First-principles data

According to r2SCAN+U+rVV10 shifted to the HSE06 gap, TiRb3Cl4F2 (space group I4/mmm) has a refractive index at long wavelengths of 1.59, an electronic permittivity of 2.51, a refractive index at 589 nm of 1.60, a birefringence at long wavelengths of 0.031, a birefringence at 589 nm of 0.035 and a Abbe number of 47. At the DFT-HSE06 level, InK2TlCl4 (space group P2/m) shows a density of 3.374 g/cm³, a mean distance to the nearest neighbour of 3.192 Å, a lattice constant a of 7.851 Å, a lattice constant b of 4.533 Å, a lattice constant c of 7.901 Å and a β of the conventional cell of 109.3 °. At the DFT-HSE06 level, AgV7 (space group Im-3m) shows a density of states within about 0.2 eV of the Fermi level of 0.942 states/eV per atom. At the DFT-r2SCAN level, PaCuPO (space group P4/nmm) shows a mean Bader charge (Pa) of 2.30 e, a mean Bader charge (Cu) of 0.19 e, a mean Bader charge (P) of -1.18 e and a mean Bader charge (O) of -1.31 e. At the DFT-HSE06 level, a pair made of Ti on the Zr site and C on the O site in monoclinic ZrO2 (space group P21/c) (remark: the host may rearrange around C_O–Ti_Zr(+6); C_O–Ti_Zr(+6) may not be converged) shows a transition level above valence band (+6/+4) of 2.30 eV and a transition level below conduction band (+6/+4) of 2.91 eV. At the DFT-HSE06 level, the Pd5NbMg4 (101) surface (space group P4/mmm) (slab thickness = 8.7 Å) shows a work function of 3.8 eV. According to HSE06 + SOC, holes in Y2GeNbN5 (space group Cmc21) has a Seebeck coefficient at 900 K (doping 1e+18 per cm³) of 629 μV/K, a Seebeck coefficient at 900 K (doping 1e+19 per cm³) of 459 μV/K, a Seebeck coefficient at 900 K (doping 1e+20 per cm³) of 269 μV/K and a Seebeck coefficient at 900 K (doping 1e+21 per cm³) of 119 μV/K. According to r2SCAN + SOC, electrons in K2PtTe2 (space group Immm) (remark: The undoped crystal's own electrons and holes change the coefficient by 10 μV/K or more up to 10¹⁸ per cm³ at 900 K, and the second set's often at heavier doping and lower temperature too. Those values hang on the gap, and on giving electrons and holes the same relaxation time. r2SCAN usually makes a gap too narrow. HSE06 gives these bands a gap of 1.39 eV) has a highest power factor over relaxation time (300 K) of 23 ×10¹⁰ W/(m K² s), a highest power factor over relaxation time (600 K) of 45 ×10¹⁰ W/(m K² s) and a highest power factor over relaxation time (900 K) of 66 ×10¹⁰ W/(m K² s). According to DFT-r2SCAN, Fe3Pt5 (space group C2/c) has a sizes of spin moments (with spin-orbit coupling, Pt) of 0.40 μB and a net spin moment (with spin-orbit coupling) of 11.68 μB per formula unit. According to DFT-r2SCAN, LaPdSi3 (space group P2/m) has a states at the Fermi level of 0.26 per eV per atom. At the DFT-r2SCAN level, Pt3Bi2Sb (space group Cmcm) shows a states at the Fermi level of 0.45 per eV per atom. According to r2SCAN+rVV10, Zn2SiTe4 (space group I-42m) (temp. 300 K) has a median free path (heat carriers) of 110 nm, a median speed (heat carriers) of 1.8 km/s and a median lifetime (heat carriers) of 52 ps. According to DFT-r2SCAN, Ag3Li4NaF12 (space group Im-3) has a volume of 11 Å³ per atom. According to r2SCAN+SOC, the ZnBeTe2 (010) surface (space group Cm) (slab thickness = 8.2 Å) (remark: doubtful: it includes the strain energy of another functional's geometry) has a surface energy of 0.3 J/m². According to DFT-PBEsol, rhodarsenide (Rh2As) has a calculated band gap of 0.0 eV. According to r2SCAN+rVV10 with HSE06 band edges, P63mc MgTe(10-10) on P-421m AgYTe2(100) has a valence offset (film less substrate) of -0.609 eV and a conduction offset (film less substrate) of 1.07 eV. At the r2SCAN + SOC level, defect chalcopyrite Ga2ZnS4 shows a valence split off energy of 0.075 eV, a valence spin splitting of 0.00 meV and a conduction spin splitting of 0.00 meV. At the DFT-r2SCAN level, the inner-shell 1s electrons of O atoms in Ti3HfBa4O12 (space group I4mm) (reference: IrO2, in space group 136) shows a binding energy from the valence band top of 527.70 eV, a binding energy shift of -2.30 eV, an initial state part of the shift of -3.47 eV and a screening part of the shift of 1.17 eV. At the DFT-r2SCAN level, Mg4PtCu (space group I422) shows a shear modulus of 30.9 GPa, a Young's modulus of 81.2 GPa, a Poisson ratio of 0.31, a density of 5.42 g/cm³, a hydrostatic bulk modulus of 73.0 GPa and a universal anisotropy index of 1.2. According to DFT-HSE06, AgGe2TeSe2 (space group Cmc21) has a calculated band gap with spin-orbit coupling of 0.00 eV. According to DFT-r2SCAN, Fe2Mo4C (space group Fd-3m) has a states at the Fermi level of 0.66 per eV per atom. At the DFT-r2SCAN level, Al2In5Ti4 (space group P2/m) shows a net magnetic moment of 0.0 μB per atom. At the DFT-r2SCAN level, In4Si3P3N13 (space group P-43n) shows a calculated band gap of 2.2 eV. At the r2SCAN+rVV10 level, Cu2CdSnTe2Se2 (space group Fmm2) shows a volume of 27 Å³ per atom. According to DFT-r2SCAN, Mg2PtGa8 (space group P4/mmm) has a field gradient Vzz (Mg) of 0.37 ×10²¹ V/m², a field gradient's asymmetry (Mg) of 0.00, a quadrupole coupling size (Mg) of 1.77 MHz and a highest NQR line (Mg) of 0.531 MHz. At the DFT-r2SCAN level, RbK2TlBr4 (space group P2/m) (+3.6% biaxial strain in the (001) plane) shows a longest distance from Rb to its first shell of neighbours of 3.438 Å and a strain normal to the (001) plane of -4.540 %. According to r2SCAN+U, Mo2LaO6 (space group P21) has a mean Bader basin volume (La) of 19.4 Å³, a mean Bader basin volume (Mo) of 10.2 Å³ and a mean Bader basin volume (O) of 14.3 Å³. At the DFT-r2SCAN level, V2MnS4 (space group C2/m) shows an energy above hull of 1 meV/atom, a cohesive energy of 4.69 eV/atom and a density of 3.90 g/cm³. According to DFT-r2SCAN, CdZnMg4As4 (space group Cm) has a formation energy of -0.5 eV per atom. According to r2SCAN+rVV10 with HSE06 band edges, S on the As site in InAsS4 (space group I-4) has a zero phonon line (hole capture at charge -1) of 1.58 eV, a relaxation energy (hole capture at charge -1) of 0.49 eV, a mean phonon energy (hole capture at charge -1) of 23 meV, a lower bound on the Huang Rhys factor (hole capture at charge -1) of 21.6, a classical barrier to nonradiative capture (hole capture at charge -1) of 0.61 eV and an emission peak if radiative (hole capture at charge -1) of 1.09 eV. According to r2SCAN and r2SCAN+rVV10, PrRbS2 (space group R-3m) has a highest polar longitudinal frequency of 286 cm-1. According to DD-PBE0, GaOCl (space group P21/m) has a calculated band gap of 5.3 eV.